Crystal	Space group	Method	Result
KCo3Te3	C2/m, monoclinic	r2SCAN+rVV10	unit cell volume (28 atoms) 731.6 Å³
KPt	P63/mmc	r2SCAN+rVV10	volume of the unit cell (4 atoms) 120.7 Å³